{"compound": "C6H14N2O2Si", "space_group": "P-1", "method": "HSE", "calculated lowest direct bandgap [eV]": 5.98, "calculated band gap including spin-orbit coupling [eV]": 5.93}
{"compound": "GaCdCuS₃", "space_group": "Cm", "method": "HSE", "calculated Eg (direct) [eV]": 1.423}
{"compound": "C₁₃H₁₃N₃O₂", "space_group": "P2₁", "method": "r2SCAN+rVV10", "calculated lowest direct bandgap [eV]": 2.11}
{"compound": "Zn₆Au₂Ba", "space_group": "P4/mmm", "method": "r²SCAN", "E_form [eV/atom]": -0.3}